formula & space group & theory & electric field gradient (EFG) Vzz at hydrogen nuclei [×10²¹ V/m²] & asymmetry parameter of the electric field gradient at H & H quadrupolar coupling constant CQ (absolute value) [MHz] & position of the highest-frequency peak in the hydrogen NQR spectrum [MHz] \\
\hline
Na3OsO4(OH)2 & P21/m, #11 & DFT (r2SCAN) & 3.76 & 0.05 & 0.260 & 0.198 \\